Simulation summary

1. hexagonal MoC(10-10)/tetragonal RbAgO(110): r2SCAN+rVV10 closest atomic contact across the interface 2.19 Å, potential step due to the interface dipole 2.61 eV
2. cubic Cu3NbS4(110)/tetragonal CuBSe2(101): r2SCAN+rVV10 closest atomic contact across the interface 2.20 Å
3. rhombohedral Bi(0001)/orthorhombic Sc2Se3(001): r2SCAN+rVV10 closest atomic contact across the interface 3.25 Å, potential step due to the interface dipole -0.350 eV
4. anti-ThCr2Si2-type Gd2BiO2(001)/SnSe(010) (Cmcm): r2SCAN+rVV10 closest atomic contact across the interface 2.98 Å, potential step due to the interface dipole 0.36 eV
5. SiO2(100) (P41212)/rhombohedral RbLuO2(10-14): r2SCAN+rVV10 closest atomic contact across the interface 1.60 Å
6. AlB2-type YSi2(10-10)/orthorhombic InGaN2(100) [wurtzite (11-20)]: r2SCAN+rVV10 closest atomic contact across the interface 1.76 Å, potential step due to the interface dipole 0.861 eV
7. trigonal TiTe2(0001)/trigonal MgI2(0001): r2SCAN+rVV10 closest atomic contact across the interface 3.86 Å, potential step due to the interface dipole 0.174 eV
8. Pm-3m YB6(111) on P4/nmm NdOBr(001): r2SCAN+rVV10 closest atomic contact across the interface 3.13 Å, potential step due to the interface dipole 0.39 eV
9. P63/mmc Cr2AlC(0001) on Ibam Ba2ZnSb2(010): r2SCAN+rVV10 closest atomic contact across the interface 2.64 Å, potential step due to the interface dipole 2.32 eV
10. B2 HoMg(100)/tetragonal BaWO4(001): r2SCAN+rVV10 closest atomic contact across the interface 2.13 Å, potential step due to the interface dipole 0.29 eV
11. Fm-3m TiN(100) on Ia-3 Gd2O3(110): r2SCAN+rVV10 closest atomic contact across the interface 2.10 Å, potential step due to the interface dipole 1.22 eV
12. orthorhombic SrBi2Ta2O9(100)/cubic LaAlO3(110): r2SCAN+rVV10 closest atomic contact across the interface 1.94 Å
13. cubic BP(100)/C-type Lu2O3(100): r2SCAN+rVV10 closest atomic contact across the interface 1.37 Å, potential step due to the interface dipole 3.10 eV
14. tetragonal Ga2AsP(001) [zincblende (100)]/cubic GaP(100), coincidence cell 2: r2SCAN+rVV10 minimum atom–atom separation across the interface 2.35 Å, interface dipole barrier -0.18 eV
15. Pm-3m BaMoO3(110) on P-4m2 Ga2AsP(100) [zincblende (110)]: r2SCAN+rVV10 closest atomic contact across the interface 1.96 Å, potential step due to the interface dipole -1.08 eV
16. P63/mmc Ta3AlC2(0001) on Fm-3m MnS(100): r2SCAN+rVV10 closest atomic contact across the interface 2.55 Å, potential step due to the interface dipole 1.74 eV
17. face-centered cubic Ag(100)/orthorhombic BaGeO3(001): r2SCAN+rVV10 closest atomic contact across the interface 2.36 Å, potential step due to the interface dipole 1.52 eV
18. tetragonal AgLaOS(001)/cubic ScN(100): r2SCAN+rVV10 closest atomic contact across the interface 2.18 Å
19. I4/mcm Ta5Si3(110) on R-3m RbErO2(10-14): r2SCAN+rVV10 closest atomic contact across the interface 2.05 Å, potential step due to the interface dipole 4.19 eV
20. tetragonal ZrH2(101)/monoclinic InGa3N4(010) [wurtzite (11-20)]: r2SCAN+rVV10 closest atomic contact across the interface 2.21 Å, potential step due to the interface dipole -0.49 eV
21. P4/mmm MnGa(001) on F-43m TaRuSb(100): r2SCAN+rVV10 closest atomic contact across the interface 2.51 Å
22. Fd-3m La2Sn2O7(100) on F-43m GaP(100): r2SCAN+rVV10 closest atomic contact across the interface 1.90 Å
23. C40 NbGe2(0001)/palmierite-type Ba3P2O8(0001): r2SCAN+rVV10 closest atomic contact across the interface 2.22 Å, potential step due to the interface dipole 3.02 eV
24. hexagonal Zr(10-10)/λ-LaBO3(101): r2SCAN+rVV10 closest atomic contact across the interface 2.35 Å, potential step due to the interface dipole 2.08 eV